Calculated properties

r2SCAN+SOC predicts that YNbN2 (yttrium niobium nitride) in P63/mmc has a cell volume V (Z = 2) of 97.37 Å³. PBEsol gives PON in I212121 a volume of the unit cell (Z = 4) of 151.2 Å³. r2SCAN gives HfO2 in P42/nmc a volume of the conventional unit cell of 66.54 Å³ and a number of atoms in the cell of 6. r2SCAN gives intermetallic CaRuZn in Imma a volume of the conventional unit cell of 215.8 Å³ and a number of atoms in the cell of 12. PBEsol predicts that Hg8S6TeSe in Pm has a unit cell volume of 431.6 Å³ and a number of formula units Z of 1. PET-OMat-S (machine-learned potential) predicts that CdCoC2S6 in R-3 has a volume of the unit cell (hexagonal axes, Z = 3) of 518.6 Å³ and a volume per atom of 17.29 Å³. r2SCAN+rVV10 predicts that CSe2 in Pa-3 has a unit cell volume of 352.2 Å³ and a number of formula units Z of 4. optB88-vdW gives ZrTiS4 (zirconium titanium sulfide) in P-3m1 a unit cell volume of 126.7 Å³ and a number of formula units Z of 1. r2SCAN gives Pb3SnTe4 (lead tin telluride) in C2/m a unit cell volume of 548.1 Å³ and a number of atoms in the cell of 16. r2SCAN gives Zn4HfN4 (zinc hafnium nitride) in C2/m a cell volume of 632.9 Å³, a number of formula units Z of 6 and a volume per atom of 11.72 Å³. LDA predicts that Zn2GeS3 in P3m1 has a unit-cell volume (6 atoms) of 125.6 Å³ and a volume per atom of 20.93 Å³. r2SCAN+U predicts that NiPdUO6 in P42nm has a unit cell volume of 211.7 Å³ and a number of formula units Z of 2.